Calculated properties

* CsTaB2O6 (Pmn21), Ce incorporated on the Ta sublattice: r2SCAN with HSE06 band edges no-phonon line energy for electron trapping by the defect in charge state 0 3.63 eV, Franck-Condon shift dFC for capture of an electron by a center of charge 0 1.73 eV, mean phonon energy Eph for capture of an electron by the 0 charge state 71 meV, classical nonradiative multiphonon (NMP) barrier for electron capture in charge state 0 0.52 eV, luminescence band maximum for radiative capture of an electron by the defect with charge 0 1.90 eV, FWHM at 300 K of the luminescence from electron capture by a centre of charge 0 0.88 eV
* carlfriesite (CaTe3O8), S incorporated on the O sublattice, 8f lattice site located at 0.1, 0.24, 0.12: HSE06 ε(4+/0) − Ev 1.54 eV, Ec − ε(4+/0) 2.15 eV
* Sr2Zr7O16 (R-3), hole carriers: r2SCAN + SOC S at carrier concentration 1e+18 cm⁻³ and T = 900 K 775 μV/K, S at carrier concentration 1e+19 cm⁻³ and T = 900 K 577 μV/K, S at carrier concentration 1e+20 cm⁻³ and T = 900 K 379 μV/K, S at carrier concentration 1e+21 cm⁻³ and T = 900 K 189 μV/K
* ordered Si0.5Ge0.5 (R-3m), (11-20) biaxial strain, ε∥ = +3%, ε⊥ = 0: WC ΔE vs. the undeformed cell 22.35 meV/atom, direction-averaged in-plane stress σip (positive for tension) 5.167 GPa
* InSH (Pm), -2% [001] uniaxial strain: r2SCAN+D3(BJ) effective mass of electrons 0.34 m_e
* LiAlSe2 (I-42d): PBEsol volume per atom 23 Å³/atom
* orthorhombic BiSbSe3 (Pnma): r2SCAN+rVV10 and r2SCAN electron Fröhlich coupling constant 0.902, electron-polaron binding energy Eb 16 meV, m*_pol (electron) 0.47 m_e, Fröhlich coupling constant α for holes 1.71, binding energy of the hole polaron 31 meV, hole-polaron mass m_pol 1.8 m_e
* NaGdFeH6 (F-43m): r2SCAN formation energy per atom -0.5 eV atom⁻¹
* In2Ga2P2SbAs (P2): N12 formation energy per atom -0.2 eV atom⁻¹
* ScMgPd (I4mm): r2SCAN reflectance at 450 nm 46 %, reflectance at 550 nm 48 %, reflectance at 633 nm 55 %, reflectance at 650 nm 55 %
* SrAg7Al5 (Imm2): r2SCAN Sr 4d projected DOS at the Fermi level (states/eV per Sr atom) 0.58, Ag 4d projected DOS at the Fermi level (states/eV per Ag atom) 0.046, Al 3p projected DOS at the Fermi level (states/eV per Al atom) 0.29
* Pt2AgSe4 (I41/amd), P incorporated on the Se sublattice, on 1 of 16 sublattice sites: PBEsol density of electronic states g(E) within roughly 0.4 eV on either side of the Fermi level 0.403 states/eV per atom
* La3Pt2Zn2Si4 (Immm): r2SCAN average Bader volume per La atom 21.2 Å^3, average Bader volume per Pt atom 26.8 Å^3, average Bader volume per Zn atom 15.8 Å^3, average Bader volume per Si atom 19.4 Å^3
* IrTeSe4 (C2/m): r2SCAN+rVV10 elastic constant C46 -2.7 GPa
* raspite (lead(II) tungstate), 300 K: r2SCAN a-axis κph within one 100 nm crystallite 1.1 W m⁻¹ K⁻¹, b-axis lattice thermal conductivity of a single 100 nm grain 1.5 W m⁻¹ K⁻¹, lattice contribution to the thermal conductivity along c within one grain of size 100 nm 0.83 W m⁻¹ K⁻¹
* TaW3Se8 (Pmm2), neutral antisite Ta on the W sublattice (site 3 of 3), supercell size: 24 atoms, reference: pure elements: LDA (remark: doubtful: it includes the strain energy of another functional's geometry) defect formation energy -0.9 eV
* titanium trisulfide (P21/m): r2SCAN+rVV10 shear modulus of elasticity 27 GPa, Young's modulus 68 GPa
* Li5URh6 (Cmmm): r2SCAN imaginary part of the interband dielectric function at 0.5 eV 71, imaginary part of the interband dielectric function at 0.75 eV 51, imaginary part of the interband dielectric function at 1 eV 36, imaginary part of the interband dielectric function at 1.25 eV 31, imaginary part of the interband dielectric function at 1.5 eV 26, imaginary part of the interband dielectric function at 2 eV 24
* antifluorite Na2Te(111) deposited on orthorhombic SnS(100): r2SCAN+rVV10 separation work 0.376 J/m², smallest cross-interface atomic separation 2.86 Å, interface dipole potential step ΔV -0.556 eV
* ScNi4Ir (F-43m): r2SCAN Sc 3d projected DOS at the Fermi level (states/eV per Sc atom) 0.39, Ni 3d projected DOS at the Fermi level (states/eV per Ni atom) 1.14, Ir 5d projected DOS at the Fermi level (states/eV per Ir atom) 1.25
* BiAsS3 (Pnma): r2SCAN and r2SCAN+rVV10 static dielectric constant 96
* YRhZn (Pnma): PBEsol+DMFT at 600 K with a fixed double counting, paramagnetic charge gap of the paramagnetic DMFT solution 0.0 eV, DMFT mass enhancement 1.03, electronic specific heat coefficient γ per formula unit from dynamical mean-field theory 3.9 mJ/(mol K²), maximum root-mean-square z component of the instantaneous local moment in DMFT 1.09 μB, DMFT long-time local moment along one axis in the paramagnetic state, maximum over sites 0.05 μB
* α-Al4SiC4, (0001) biaxial strain, ε∥ = +1.5%, ε⊥ = 0: PBEsol min. optical phonon freq. at Γ (imag. as negative) 80.53 1/cm
* PdCrO4 (I41md): r2SCAN formation energy per atom -1.3 eV atom⁻¹
* CrIr3 (Pm-3m), biaxial ε∥ = +1.5%, (110) plane: LDA magnetization M 0.3 μB/atom
* Ni7B (C2/m): r2SCAN (remark: the magnetic order is undecided) magnetization M 0.4 μB/atom
* Ca3Ga4Al7 (C2/m): r2SCAN, with independent particles optical constant k of the film at 193 nm 2.11, 193 nm refractive index (RI) of the film 0.59
* CsAsS (C2/m): HSE06+D3 formation energy per atom -0.7 eV atom⁻¹
* NbRhGa (P-6m2): r2SCAN intraband plasma frequency 5.68 eV, RMS Fermi velocity 6.79 ×10⁵ m/s, ρ0 × λ 10.4 ×10⁻¹⁶ Ω m², plasma frequency along the direction where it is lowest 4.69 eV, maximum Drude plasma frequency 7.26 eV, ρλ product along the best axis 6.37 ×10⁻¹⁶ Ω m²
* Tl3W2Cl9 (P63/mmc): r2SCAN+U+rVV10 ratio of bulk to shear moduli (K/G) 4.08, longitudinal wave velocity 2.24 km s⁻¹, vt 0.96 km s⁻¹, mean sound velocity vm 1.09 km s⁻¹, Debye characteristic temperature 109 K, minimum phonon thermal conductivity 0.26 W m⁻¹ K⁻¹
* Ba2Zn4AlGaGe2 (Amm2): r2SCAN volume per atom 22 Å³/atom
* Sr2CuO2F2 (I4/mmm): HSE06 maximum magnitude of the atomic-sphere moment μ(Cu) 0.67 μB